r2SCAN and r2SCAN+rVV10 gives In2Se5Sn (No. 1) (remark: signs depend on the cell's orientation) a linear electrooptic coefficient r22 (electronic only) of 3.34 pm/V, a linear electrooptic coefficient r13 (electronic only) of 3.13 pm/V, a linear electrooptic coefficient r51 (electronic only) of 3.07 pm/V, a linear electrooptic coefficient r32 (electronic only) of -2.63 pm/V, a linear electrooptic coefficient r31 (electronic only) of -3.27 pm/V and a linear electrooptic coefficient r43 (electronic only) of -3.09 pm/V.
r²SCAN gives CaPtZn (No. 194) an unscreened Drude ħω_p of 5.70 eV, an unscreened plasma energy (minimum over polarisation directions) of 4.57 eV, a lowest plasmon excitation energy of 7.10 eV, a quasi-static Q_LSPR (−ε_1/ε_2) at 633 nm of 0.25, a fraction of incident sunlight absorbed by an opaque specimen of 41 % and a visible light transmittance of a 10 nm film of 33 %.
GGA-PBEsol gives CaSSeY (No. 160) (+2.4% [0001]/[1-100] shear strain) a calculated energy band gap of 0.00 eV.
r2SCAN+rVV10 with HSE06 band edges predicts that hexagonal HfB2(10-11) on top of tetragonal AcOBr(001) (remark: this method failed a lab check: a barrier's change between two metals on one substrate) has an n-type barrier height of 1.44 eV and a p-type barrier height of 3.74 eV.
r²SCAN gives ordered Mg0.5Cd0.25Hg0.25Te0.25Se0.75 (No. 1) a v_t (polycrystal) of 1.728 km s⁻¹ and a Debye temperature from elastic constants of 187.8 K.
r2SCAN + spin-orbit coupling predicts that electrons in ZnIn4P4S (R3m) has a maximum S²σ/τ at 900 K for abs(S) ≥ 100 μV/K of 6.2 ×10¹⁰ W/(m K² s).
r²SCAN gives La5Rh2Pt2 (Cmce) a mean atomic volume of 25.9 Å³/atom.
HSE06 + spin-orbit coupling predicts that p-type conduction in Ba2O6SrU (No. 14) has a maximum PF/τ at 300 K of 16 ×10¹⁰ W/(m K² s), a maximum PF/τ at 600 K of 20 ×10¹⁰ W/(m K² s) and a maximum PF/τ at 900 K of 19 ×10¹⁰ W/(m K² s).
r²SCAN predicts that Mn4VN5 (I4/m) has a ΔE_f of -0.70 eV atom⁻¹.
r²SCAN predicts that BeTe (P42/mnm) has a hydrostatic pressure coefficient of the energy gap of -61.1 meV/GPa, a calculated volume deformation potential of the band gap a_V of 3.30 eV, a calculated dE_g^dir/d ln V of 2.35 eV and a bulk modulus of elasticity of 54.0 GPa. As measured, BeTe (F-43m) has a bulk modulus of 66.8 GPa.
r2SCAN, against HSE06's band edges predicts that manganese incorporated on the gallium sublattice in La3Ga5O12 (lanthanum gallium garnet) (No. 230) has a donor CTL below the CB minimum of 2.07 eV, an acceptor energy level E_A measured from the top of the valence band of 3.40 eV and a deepest defect level measured from the nearest band edge of 2.07 eV.
r2SCAN+rVV10 shifted to the HSE06 gap predicts that C3H3InO6 (indium formate) (No. 173) has a direct optical absorption onset E_onset at 1 μm⁻¹ of 6.91 eV, a calculated offset of the absorption onset above the band gap of 0.11 eV, a direct optical absorption onset E_onset at 10 μm⁻¹ of 7.19 eV, a direct-transition absorption coefficient α(589 nm) of 0.00 per μm and an ideal PCE at 0.5 μm absorber thickness (direct transitions only) of 0.0 %.
r2SCAN+rVV10 gives the cubic InAs(110)/orthorhombic SrN6(011) interface a work of separation W_sep of 0.57 J/m², a minimum atom–atom distance between film and substrate of 2.37 angstrom and an interface dipole of 0.30 eV.
BEEF-vdW predicts that AlCrFeW (No. 216) has a density of states within about 0.4 eV of the Fermi energy of 0.922 states/eV per atom, an electron spin polarization in an energy window around E_F of -51.53 % and a largest local magnetic moment (spin contribution) of 0.700 Bohr magnetons.
r2SCAN+rVV10 gives Ba4Be3SiO6N2 (C2) a total magnetic moment per atom of 0.00 Bohr magnetons per atom.
r2SCAN with HSE06 band edges gives WC on top of ZnO(000-1) (remark: this method failed its lab check) an n-type barrier height of 0.15 eV and a p-type barrier height of 2.35 eV.